| Formula | Symmetry | Method | Remark | Calculated energy gap [eV] |
|---|---|---|---|---|
| Rb$_{2}$Cu$_{2}$Mn$_{2}$TeS$_{3}$ | C2, #5 | PBEsol | not the ground state; doubtful: the gap is so narrow that the bands may be crossed or inverted | 0.12 |